At the PBEsol+DMFT level, Co$_2$AlSi$_2$ (P-3m1) shows a coefficient of the T-linear term in the electronic heat capacity of 3.965 mJ/(mol K²).